{"formula": "cubic VRu₃", "sg": "Pm-3m", "xc": "r²SCAN", "unit cell volume (Z = 1) [Å³]": 53.80}
{"formula": "Y2ScNi2Bi5", "sg": "Pm", "xc": "r2SCAN+rVV10", "unit cell volume (80 atoms) [Å³]": 2043}
{"formula": "orthorhombic BaCd₂BiSb", "sg": "Pnma", "xc": "rev-vdW-DF2", "unit cell volume [Å³]": 649.0, "number of formula units Z": 4}
{"formula": "triclinic MnSn₄O₄(PO₄)₅", "sg": "P1", "xc": "r2SCAN+rVV10", "unit cell volume [Å³]": 462.4, "number of formula units Z": 1}